CaNi(CO3)2 (space group R-3, rhombohedral) by r2SCAN+U -> formation energy -2.01 eV per atom
ZrMnRh2 (space group P4/mmm), (001) surface, ending in half a plane of ZrMn over 2 Rh by r²SCAN -> sphere-integrated magnetic moment of the topmost manganese atoms 4.19 Bohr magnetons, sphere-integrated magnetic moment of the topmost rhodium atoms 0.32 Bohr magnetons
AgAl5 (space group P-1, triclinic) by r²SCAN -> single-crystal elastic constant C24 -11.6 GPa, single-crystal elastic constant C25 0.0 GPa, single-crystal elastic constant C26 0.0 GPa, single-crystal elastic constant C34 1.4 GPa, single-crystal elastic constant C35 -1.8 GPa, single-crystal elastic constant C36 0.4 GPa
thenardite (Na2SO4) (space group Fddd, orthorhombic), p-type carriers by HSE06+SOC (remark: The holes are so heavy that they may hop rather than move in bands, which the calculation assumes) -> (PF/τ)_max (300 K) 14 ×10¹⁰ W/(m K² s), (PF/τ)_max (600 K) 16 ×10¹⁰ W/(m K² s), (PF/τ)_max (900 K) 15 ×10¹⁰ W/(m K² s)
double perovskite Ba2CaTeO6, Ca on the Ba site by r2SCAN with HSE06 band edges -> FWHM at 300 K of the luminescence from hole capture by a centre of charge -2 0.73 eV
CaPd3Sb (space group Imma, orthorhombic) by r²SCAN -> N(E_F) including spin-orbit coupling 0.27 per eV per atom
Hf2MoAl (space group P4/mmm, tetragonal) by r²SCAN -> unscreened plasma frequency 4.31 eV, root-mean-square Fermi velocity 4.88 ×10⁵ m/s, product of resistivity and mean free path 13.7 ×10⁻¹⁶ Ω m², smallest principal plasma frequency 3.67 eV, max. plasma freq. 5.36 eV, figure of merit ρλ along the optimal transport axis 9.06 ×10⁻¹⁶ Ω m²
Ca2CrVO6 (space group P2_1/c, monoclinic) by r²SCAN -> Weiss temperature θ_W -265 K
LaMgON (space group Pmc2_1, orthorhombic) by r²SCAN -> ΔE_hull 147 meV atom⁻¹, cohesive energy 5.42 eV per atom, calculated density 4.89 g cm⁻³
Ce2Al2Sn (space group Cmcm, orthorhombic) by r²SCAN -> formation energy -0.60 eV per atom
LaSiO3F (space group P-62c, hexagonal), absolute temperature 300 K by r²SCAN -> lattice thermal conductivity (k_L) 2.0 W/mK, isotopically pure lattice thermal conductivity 2.0 W/mK, lattice thermal conductivity at a grain size of 100 nm 1.7 W/mK, lattice contribution to the thermal diffusivity 0.88 mm²/s, C_V/V 2.29 MJ/(m³ K), heat-capacity-weighted anharmonic linewidth (% of frequency) 2.1
CaB2O4 (space group P6/mcc, hexagonal) by r²SCAN -> formation energy -2.74 eV per atom; vs experimental value: CaB2O4 (orthorhombic, Pbcn): formation enthalpy -2031 kJ/mol